CsCl-type YbIr
functional: r2SCAN meta-GGA
colour CIELAB (L*): 80
colour CIELAB (a*): 1
colour CIELAB (b*): 11
colour CIELAB (C*): 11

Tl4I3F in Immm, orthorhombic
functional: r2SCAN + SOC
valence spin splitting: 0.00 meV
valence spin splitting coefficient α: 0.00 eV Å
conduction spin splitting: 0.00 meV
conduction spin splitting coefficient α: 0.00 eV Å